A neutral strontium vacancy (VSr) in Sr₂HgGe (Fm3̄m) (32-atom supercell, referenced to the pure elements) was studied in PBEsol (remark: doubtful), where its formation energy equals 1.93 eV. A neutral antimony vacancy (VSb) (site 3 of 8) in In₃GaAl₄Sb₈ (Pm) (32-atom supercell, referenced to the pure elements) was studied in PBEsol, where its formation energy equals 1.96 eV. Within SOGGA11, a neutral tantalum vacancy (VTa) (11-fold site) in TaRuB (Pmma) (36-atom supercell, referenced to the pure elements) (remark: doubtful: it includes the strain energy of another functional's geometry) is found to have a formation energy of 2.87 eV. A neutral S-on-Se antisite in a sheet of Pt2S3Se (36-atom cell, from the pure elements) was studied in PBEsol, where its formation energy equals -0.09 eV. Within r2SCAN+rVV10, a neutral tellurium vacancy (VTe) in Ca₃Bi₂Te₆ (R3̄m) (Te-rich growth conditions, 6c site at fractional coordinates (0, 0, 0.19)) is found to have a formation energy of 2.18 eV. A neutral copper vacancy (VCu) in CaCuIn₂ (Cmcm) (in the copper-rich limit) was studied in r²SCAN, where its formation energy equals 0.58 eV. A neutral indium vacancy (VIn) in Y₃Ag₂In (P3̄m1) (in the indium-rich limit) was studied in r²SCAN, where its formation energy equals 2.28 eV. Within r²SCAN, a neutral hydrogen vacancy (VH) in Zr₄Ni₂H₉ (P1̄) (2i site at (0.37, 0.62, 0.38), H-rich conditions) is found to have a formation energy of 0.57 eV. Within r2SCAN+D3(BJ), a neutral zirconium-on-selenium antisite (ZrSe) (site 2 of 4) in Zr₂TiS₂Se₄ (P3m1) (36-atom supercell, referenced to the pure elements) (remark: doubtful: a label or description may not fit the structure that was computed) is found to have a formation energy of 2.42 eV. Within r²SCAN, a neutral ruthenium-on-gallium antisite (RuGa) in MnRuIrGa (R3m) (32-atom supercell, referenced to the pure elements) is found to have a formation energy of 2.58 eV. Within LDA, a neutral antimony-on-aluminum antisite (SbAl) in Ga₃AlPSb₃ (Pmm2) (32-atom supercell, referenced to the pure elements) (remark: doubtful: it includes the strain energy of another functional's geometry) is found to have a formation energy of 1.59 eV. Within r2SCAN+U, a neutral Ni vacancy in SrNi4O8 (R-3m) (site 9d at 0.5 0 0.5, Ni-rich) is found to have a formation energy of 4.99 eV. Within r²SCAN, neutral hydrogen at an interstitial site (Hᵢ) in BaAu₂O₂ (I4₁/amd) (30-atom supercell, referenced to the pure elements) is found to have a formation energy of 0.76 eV. Within MACE-MPA-0 (machine-learned potential), a neutral N vacancy (next to 3 Al and 1 In) in Sc3In2Al3N8 (P3m1) (48-atom cell, from the pure elements) is found to have a formation energy of 3.25 eV. A neutral zinc vacancy (VZn) in CdZn₃Se₃Te (R3m) (32-atom supercell, referenced to the pure elements) was studied in MACE-MPA-0+D3(BJ) (machine-learned potential), where its formation energy equals 1.77 eV. A neutral beryllium vacancy (VBe) in LiBeAs (P6₃mc) (72-atom supercell, referenced to the pure elements) was studied in PET-OMat-S (machine-learned potential), where its formation energy equals 0.78 eV. A neutral Al vacancy in Sr2HfAlO6 (Fm-3m) (40-atom cell, from the pure elements) was studied in PET-OMAD-S (machine-learned potential), where its formation energy equals 13.65 eV. Within r²SCAN, a neutral oxygen vacancy (VO) in Cu₃Ga₂(SeO₃)₆ (P2₁/c) (4e site (0.02, 0.54, 0.25), under O-rich conditions) is found to have a formation energy of 2.26 eV. Within r²SCAN, a neutral manganese vacancy (VMn) in Ni3Sn-type Mn₃Sn (in the manganese-rich limit) is found to have a formation energy of 0.64 eV. A neutral scandium self-interstitial (Scᵢ) in Ba₂ScRuO₆ (Fm3̄m) (30-atom supercell, referenced to the pure elements) was studied in MACE-MPA-0 (machine-learned potential) (remark: not the ground state), where its formation energy equals -1.04 eV. Within r2SCAN+rVV10, a neutral titanium vacancy (VTi) (site 1 of 2) in ZnPbTi₄N₂ (P6̄m2) (32-atom supercell, referenced to the pure elements) is found to have a formation energy of 3.53 eV. A neutral scandium-on-gallium antisite (ScGa) (site 1 of 2) in ScIn₃Ga₂N₆ (P3m1) (36-atom supercell, referenced to the pure elements) was studied in r2SCAN+D3(BJ)-ATM, where its formation energy equals -2.88 eV. A neutral calcium vacancy (VCa) in Ca₆InO₈ (Fm3̄m) (30-atom supercell, referenced to the pure elements) was studied in SevenNet-0 (machine-learned potential), where its formation energy equals 8.55 eV. Within rev-vdW-DF2, a neutral strontium vacancy (VSr) in SrSi₂ (R3̄m) (24-atom simulation cell, Si-rich chemical potentials) (remark: doubtful: it includes the strain energy of another functional's geometry) is found to have a formation energy of 1.46 eV.